Simulation summary

Gd at the Cu position in Cu2HfSe3 (C2/m) (4i site, fractional coordinates 0.29, 0, 0.56, growth regime where this defect forms most readily) was studied in r²SCAN with HSE06 band edges, where its defect formation energy at the valence band maximum (q = 0) equals 2.80 eV.
Within HSE06, BeN4Si2Zn (Pc) is found to have a computed Eg (direct) of 6.13 eV.
hexagonal titanium diboride (-1.5% strain applied along the [11-20] axis) was studied in HSE06, where its min. optical phonon freq. at Γ (imag. as negative) equals 536.1 cm^-1.
Ga3InPSb3 (P3m1) was studied in GAM, where its incompressibility equals 39 GPa.
AgTe2Se (I4mm) was studied in r²SCAN+rVV10, where its N(EF) equals 0.28 per eV per atom.
Within r2SCAN, Al4Bi3Sb (P-43m) is found to have a min. optical phonon freq. at Γ (imag. as negative) of 47.54 cm^-1.
Within HSE06, manganese hexafluorotitanate (MnTiF6) (Fm-3m) (-2% strain applied along the [111] axis) is found to have a magnetization M of 0.6 Bohr magnetons per atom.
Br8H2RbU (P-1) was studied in r²SCAN+rVV10, where its E_VBM − E_VBM(opposite spin) equals 0.42 eV and its opposite-spin conduction band edge above the CBM equals 0.39 eV.
Bi2ClNdO4 (P4/mmm) was studied in r2SCAN, where its n-type DOS effective mass equals 0.32 m₀, its CB effective density of states at room temperature equals 4.4e+18 per cm³, its ΔE to next CB equals 2.25 eV, its effective mass of holes equals 1.2 m₀, its hole DOS effective mass equals 2.3 m₀ and its valence band effective density of states Nv at room temperature equals 8.9e+19 per cm³.
MnO(OH) (Pnma) (at 600 K) was studied in r²SCAN+U, where its phonon frequency at which cumulative κ_lat reaches 50% of the total equals 107 cm^-1 and its phonon frequency at which cumulative κ_lat reaches 90% of the total equals 263 cm^-1.
Be3Te4Zn (P-43m) (carriers: holes) was studied in PBEsol, with the gap widened to HSE06's, where its optical dielectric constant ε∞ with the gap opened to match HSE06 equals 6.9 and its ε_static (Eg widened to the HSE06 value) equals 8.5.
An interstitial H atom in Lu2O5Zr (Cmcm) (at the allowed chemical potentials that minimize its formation energy) was studied in r²SCAN with HSE06 band edges (remark: further charges may be stable), where its defect formation energy at mid-gap equals 0.75 eV.